Computed values

| crystal | symmetry | case | theory | remark | result | expt. |
|---|---|---|---|---|---|---|
| TiS2 | R-3m | - | r2SCAN+rVV10 | - | energy above the ground-state hull 5 meV atom⁻¹; cohesive energy per atom 5.20 eV atom⁻¹; density 3.16 g/cm^3 | TiS2 (P-3m1): cohesive energy = 4.94 eV per atom (heats of formation), density = 3.28 g/cm³ |
| RuP2O7 | P-1 | (010) surface, ending in PO over O and O, from the bulk band edges | HSE06 hybrid DFT | - | valence band maximum below the vacuum level 8.6 eV | - |
| B6O | R-3m | electrons | HSE06 with spin–orbit coupling | - | thermopower at 600 K for a doping level of 1e+18 cm⁻³ -440 μV K⁻¹; thermopower at 600 K for a doping level of 1e+19 cm⁻³ -247 μV K⁻¹; thermopower at 600 K for a doping level of 1e+20 cm⁻³ -89 μV K⁻¹ | - |
| Sr3Ca3TiS8 | R-3m | at 600 K | r2SCAN+rVV10 | - | phonon frequency at which cumulative κ_lat reaches 50% of the total 49 1/cm; phonon frequency at which cumulative κ_lat reaches 90% of the total 125 1/cm | - |
| amorphous Al0.63Si0.32B0.05OxNy (N/(N+O) = 0.33) | - | - | r2SCAN+rVV10 | a learned potential made the glass | average Z*(Al) 2.76 e; average Z*(B) 2.12 e; average Z*(N) -2.20 e; average Z*(O) -1.90 e; average Z*(Si) 3.13 e | - |
| CAs2O5 | P1 | - | r2SCAN with spin–orbit coupling | - | magnitude of the valence-band spin splitting 4 meV; energy separation of the spin-split conduction bands 36 meV | - |
| V2CrPd | P4/mmm | - | r2SCAN meta-GGA | - | unsigned quadrupole coupling constant (QCC) of Cr 8.19 MHz; highest Cr NQR frequency 4.09 MHz; Vzz(Pd) -2.99 ×10²¹ V/m²; asymmetry parameter η of the Pd EFG tensor 0.00; unsigned quadrupole coupling constant (QCC) of Pd 47.8 MHz; highest Pd NQR frequency 14.3 MHz | - |
| Heusler ScPt2In | - | (111) slab, top layer half a plane of In, then Pt | r2SCAN meta-GGA | - | average surface stress (fxx + fyy)/2 (positive in tension) 1.4 N/m | - |
| ScSn | Pnma | - | r2SCAN meta-GGA | - | orbital-resolved DOS at EF for Sc 3d (eV⁻¹ per Sc atom) 0.75; orbital-resolved DOS at EF for Sn 5s (eV⁻¹ per Sn atom) 0.010; orbital-resolved DOS at EF for Sn 5p (eV⁻¹ per Sn atom) 0.20 | - |
| Tl2NpF6 | P42/mnm | - | r2SCAN+U | - | Np–F nearest-neighbor distance 2.17 Å; Tl–F nearest-neighbor distance 2.67 Å | - |
| IrSbSe | Pca21 | - | r2SCAN shifted to the HSE06 gap | - | refractive index for 589 nm light polarised parallel to the a-axis 4.60; RI at 589 nm (along b) 4.70; n (E ∥ c, λ = 589 nm) 4.70 | - |
| amorphous H14N8O10Si68 (density 2.371 g/cm³) | - | - | r2SCAN+rVV10 | a learned potential made the glass | harmonic specific heat at 500 K 0.938 J g⁻¹ K⁻¹; harmonic specific heat at 600 K 0.982 J g⁻¹ K⁻¹ | - |
| half-Heusler MgCuBi | F-43m | - | r2SCAN meta-GGA | - | modulus of elasticity in shear 34 GPa; Young's modulus 88 GPa | - |
| LiCuMn2O6 | Cm | - | r2SCAN+U | - | energy above the ground-state hull 82 meV atom⁻¹; density 3.79 g/cm^3 | - |
| TaW4 | R-3m | - | r2SCAN meta-GGA | - | modulus of elasticity in shear 137 GPa; Young's modulus 356 GPa | Ta0.2W0.8 (alloy, Im-3m): Young's modulus = 321 GPa (polycrystal, powder metallurgy, read from smoothed curve) |
| Ca2Fe3IrSi4 | P1 | - | r2SCAN meta-GGA | - | density 5.71 g/cm^3; E_hull (compound itself excluded from the hull) 34 meV atom⁻¹; cohesive energy per atom 4.91 eV atom⁻¹; density of states at the Fermi energy 0.42 per eV per atom | - |